First-principles data

Q: What does DFT-r2SCAN give for Zr3Pd2Zn [P4mm]?
A: The unit cell volume is 110.9 Å³ and the number of formula units Z is 1.